formula & symmetry & system & theory & remark & result \\
\hline
C3 N6 Nd2 & C2/m & - & r²SCAN & - & electron effective mass 0.80 m₀ \\
Cu2 O3 Sr1 & Cmmm & Sr 3d5/2 core-level photoemission & HSE06 & - & binding energy E_B (E_VBM = 0) 129.95 eV \\
Cu1 Nb1 Pd1 Rh1 & I-4m2 & - & r²SCAN & - & reflection dip wavelength λ_dip 510 nm; reflectivity at the bottom of the spectral dip 53 % \\
Cl1 I1 Se1 & P1 & - & r2SCAN+rVV10 shifted to the HSE06 gap & - & RI at 589 nm (36° from the c axis) 2.27; refractive index at 589 nm in a direction 34° from the a axis 2.76; n (λ = 589 nm, E at 28° to b) 3.13 \\
B1 Na3 P2 & P2_1/c & native P interstitial, at the chemical potential limit most favorable to the defect & r2SCAN with HSE06 band edges & - & formation energy E_f of the defect with charge +3 for a Fermi level at the top of the valence band 1.51 eV; formation energy E_f of the defect with charge +2 for a Fermi level at the top of the valence band 1.49 eV; formation energy E_f of the defect with charge +1 for a Fermi level at the top of the valence band 1.38 eV; formation energy E_f of the defect with charge 0 for a Fermi level at the top of the valence band 1.74 eV; formation energy E_f of the defect with charge -1 for a Fermi level at the top of the valence band 2.95 eV; formation energy E_f of the defect with charge -3 for a Fermi level at the top of the valence band 8.73 eV \\
Ca1 Ge2 Mn2 & I4/mmm & - & r²SCAN & - & Drude plasma frequency 1.37 eV; rms Fermi velocity ⟨v_F²⟩^(1/2) 2.43 ×10⁵ m/s; electrical resistivity times electron MFP 66.8 ×10⁻¹⁶ Ω m²; minimum plasma energy ħω_p 1.29 eV; highest plasma frequency ω_p in any direction 1.41 eV; best-axis ρλ 63.9 ×10⁻¹⁶ Ω m² \\
NiV3O8 & P1 & at 300 K & r2SCAN+U & - & frequency at 50% cumulative lattice thermal conductivity 67 cm-1; frequency at 90% cumulative lattice thermal conductivity 194 cm-1 \\
thortveitite-type Mg2As2O7 & C2/m & - & HSE06+BSE & - & exciton binding energy (lowest direct state) 0.763 eV; lowest dipole-allowed exciton energy 4.631 eV; strong-absorption edge at α = 10 × 10⁴ cm⁻¹ 4.504 eV; reflectance at 589 nm 8.653 %; index of refraction at 589 nm 1.833 \\
H6 Mg1 Sr2 & P-3m1 & uniaxially strained by +2% along [11-20] & r²SCAN & doubtful & electron effective mass 0.43 m₀ \\
Ge1 Pd5 & Cmmm & - & r²SCAN & - & average Bader volume per Pd atom 15.2 Å3; average Bader volume per Ge atom 13.1 Å3 \\
wurtz-stannite Cu2CdSiS4 & - & light: 520, lifetime: 1, gap: G0W0, bands: semilocal & a photovoltaic cell's simulation (drift-diffusion, with G0W0's gap and AMSET on r2SCAN's bands) & - & power conversion efficiency under 520 nm laser illumination 45.1 %; V_oc under 520 nm laser irradiation 1.41 V; short-circuit responsivity under a 520 nm laser 405 mA/W; FF under 520 nm laser irradiation 79 % \\
ε-GaSe(0001) on rhombohedral Bi2Se3(0001) & - & - & r2SCAN+rVV10 & - & work of separation per unit area 0.226 J/m^2; shortest interatomic distance across the interface 3.49 Å; dipole-induced potential shift at the interface -0.0941 eV \\